Calculated properties

Q: What does r²SCAN+D4 give for Hg$_2$Ti (space group P6/mmm)?
A: The largest atom-resolved magnetic moment is 1.37 Bohr magnetons, the magnetisation μ$_{0M}$ is 0.00 T, the absolute spin polarisation at the Fermi level is 0.00 % and the energy change from FM to the most stable non-FM ordering is -15 meV per magnetic atom.